Formula	Symmetry	System	Method	Mean IS (vs. SmPd3 source) [mm/s]
Gd5AgS8	I-4	155Gd Mössbauer spectrum	r2SCAN meta-GGA	0.58